formula & space group & case & theory & net magnetic moment μ [μB/atom] \\
\hline
hexagonal RuRe & No. 187 & - & r²SCAN & 0.0 \\
face-centered cubic iridium & - & - & r²SCAN & 0.0 \\
trigonal PdIrBaO$_{6}$ & No. 149 & - & r2SCAN+SOC & 0.3 \\
tetragonal Ag$_{9}$Cr$_{2}$Ti & No. 123 & lattice fixed to that of TiCr$_{2}$Pt$_{9}$ & optPBE-vdW & 0.9 \\
ZnB4N4 & P-3m1 & - & r²SCAN & 0.0 \\
strontium hafnium vanadium oxide SrHfVO5 & No. 15 & - & r2SCAN+U & 0.1 \\
tetragonal SrSiP$_{2}$ & No. 92 & - & r²SCAN & 0.0 \\
tetragonal In$_{4}$PdRh$_{3}$ & No. 139 & - & r²SCAN & 0.0 \\